Computed values

Q: What does rev-vdW-DF2 give for AlB7N8 in Fmm2 (remark: doubtful)?
A: The hole eff. mass (directional harmonic avg.) is 1.270 m0.

Q: What does r2SCAN+rVV10 give for rhombohedral Mo3Se3S in #148?
A: The volume per atom is 21.0 Å^3/atom.